GaFeZnO₄ [Imma] was studied in r²SCAN+U, where its unit cell volume (Z = 4) equals 295.7 Å³.
Within MACE-MPA-0+D3(BJ) (machine-learned potential), SnCdO₃ [R32] is found to have a unit cell volume (hexagonal axes) of 393.0 Å³ and a number of atoms in the cell of 30.
SnPd₂Cu [Fm3̄m] was studied in r2SCAN meta-GGA, where its volume of the conventional unit cell equals 246.2 Å³ and its number of formula units Z equals 4.
Within r2SCAN meta-GGA, chalcopyrite CdGeAs₂ is found to have a unit cell volume of 404.1 Å³ and a number of formula units Z of 4.
Cd4S3Te [R-3m] was studied in r2SCAN meta-GGA (remark: doubtful), where its unit cell volume (hexagonal axes, 24 atoms) equals 530.9 Å³.
BiOsNb [F4̄3m] was studied in DFT-LDA, where its unit-cell volume equals 243.5 Å³ and its number of atoms in the cell equals 12.
AlPtBa₂ [R3m] was studied in r2SCAN meta-GGA, where its unit cell volume (hexagonal axes) equals 464.6 Å³ and its number of atoms in the cell equals 12.
Ba₈Si [I4/mmm] was studied in r2SCAN meta-GGA, where its conventional cell volume (Z = 2) equals 1027 Å³.
Within r2SCAN meta-GGA, Be₂Cu₃Pd [P4/mmm] is found to have a volume of the unit cell (6 atoms) of 64.50 Å³.
Within DFT (PBE), diaspore (AlO₂H) [Pnma] is found to have a unit-cell volume of 121.4 Å³ and a number of atoms in the cell of 16.
Within SevenNet-l3i5 (machine-learned potential), Zn2Sc3AlO8 [R-3m] is found to have a unit cell volume (hexagonal axes) of 487.2 Å³, a number of formula units Z of 3 and a volume per atom of 11.60 Å³.
Np₃CaCs₄O₁₂ [Im3̄m] was studied in r²SCAN+U, where its unit cell volume (40 atoms) equals 676.4 Å³ and its volume per atom equals 16.91 Å³.
NiCuO₂ [Cmme] was studied in r²SCAN+U, where its volume of the conventional unit cell (Z = 4) equals 150.4 Å³.
ordered Ta₀.₅Nb₀.₅N [P6̄m2] was studied in PET-OMAD-S (machine-learned potential), where its conventional cell volume equals 41.76 Å³ and its number of atoms in the cell equals 4.
Within r2SCAN meta-GGA, Ru₄NiHf₅ [P4/mmm] is found to have a cell volume (Z = 1) of 166.8 Å³.
Within r2SCAN meta-GGA, In₂AgMg₂ [Amm2] is found to have a cell volume of 217.2 Å³ and a number of atoms in the cell of 10.
Within optPBE-vdW, InCuPt₂ [Cmmm] is found to have a cell volume (8 atoms) of 129.7 Å³ and a volume per atom of 16.22 Å³.
Within r2SCAN meta-GGA, ordered Zn₂.₅Cd₀.₅WN₄ [P1] is found to have a cell volume of 203.6 Å³ and a number of atoms in the cell of 16.
Within r2SCAN meta-GGA, Hg₃CdSe₂Te₂ [Cmm2] is found to have a cell volume V of 517.5 Å³ and a number of formula units Z of 2.
Rb3AuPb4 [P-4m2] was studied in r²SCAN+rVV10, where its unit cell volume equals 329.8 Å³ and its number of atoms in the cell equals 8.
Within rev-vdW-DF2, BiSbTe₃ [R3m] is found to have a conventional cell volume (hexagonal axes, Z = 3) of 505.0 Å³.
Within r2SCAN meta-GGA, B2 IrAl [Pm-3m] is found to have a unit cell volume of 26.99 Å³, a number of atoms in the cell of 2 and a volume per atom of 13.50 Å³.
Within r2SCAN meta-GGA, In3AlGa2P3Sb3 [P31c] is found to have a unit cell volume (Z = 2) of 655.8 Å³.
ZnLiBO₃ [Cc] was studied in r2SCAN meta-GGA, where its cell volume equals 235.2 Å³ and its number of formula units Z equals 4.